In6 O12 Te1 (space group R3̄, no. 148) was studied in r2SCAN meta-GGA, where its energy above the ground-state hull equals 4 meV per atom, its atomisation energy per atom equals 4.39 eV/atom, its crystal density equals 7.16 g/cm^3 and its ΔH_f (incl. SOC) equals -1.713 eV/atom.